Calculated properties

CuTa₂O₆ (copper(II) tantalate) (space group P1̄) by r²SCAN shifted to the HSE06 gap => long-wavelength index of refraction 2.01, ε_∞ 4.05, refractive index at 589 nm 2.05, long-wavelength birefringence 0.248, birefringence value (Δn) at λ = 589 nm 0.272, Abbe number 33
BeIn₂S₄ (space group I4̄2m), T/K = 300 by r2SCAN => heat-carrier mean free path (median) 210 nm, median velocity of the phonons responsible for heat conduction 2.6 km/s, median phonon lifetime (heat-carrying modes) 71 ps
SmB₃O₆ (samarium metaborate) (space group C2/c) by r2SCAN (remark: 4f levels left out) => energy above the hull (EAH) 17 meV atom⁻¹, density 4.68 g/cm3
GeO (germanium monoxide) (space group P2₁2₁2₁) by HSE06 => BTE-calculated κ_latt in the direction of easiest heat flow at room temperature (DFT-HSE06) 2.85 W/(m·K), increase in lattice thermal conductivity on isotopic purification at room temperature (HSE06) 1.57 %
NiAlTaO4(O2) (space group P21) by r²SCAN+U => theoretical minimum direct band gap 2.48 eV
ML GaS supported on Ir(100) by r²SCAN+rVV10 with HSE06 band edges (remark: the sheet didn't stay whole; this method failed a lab check: a barrier's change between two contacts, against spectra) => Schottky barrier to the conduction band 1.171 eV, Schottky barrier to the valence band 2.103 eV
WMoTe4 (space group P-6m2) by r²SCAN+rVV10 => d_NN(Mo–Te) 2.72 Å, d_NN(W–Te) 2.72 Å
Sc₃As₄ (space group I4̄3d) by HSEsol => theoretical band gap 0.00 eV